P2S7 (space group P-1) (at 300 K) was studied in r2SCAN+rVV10, where its κL along a equals 1.1 W/(m·K), its phonon thermal conductivity along b equals 1.2 W/(m·K) and its κL along c equals 1.4 W/(m·K). Within r2SCAN+U, FeSO4 (space group Pnma, orthorhombic) (at a temperature of 300 K) is found to have a phonon thermal conductivity (κph) of 2.5 W/(m·K), an isotope-pure lattice thermal conductivity (LTC) of 2.5 W/(m·K), a lattice thermal conductivity κL for 100 nm grains of 2.1 W/(m·K), a lattice thermal diffusivity of 1.1 mm²/s, an isochoric heat capacity Cv of 2.28 MJ/(m³ K) and an anharmonic phonon line width in % of frequency (heat-capacity-weighted average) of 3.1.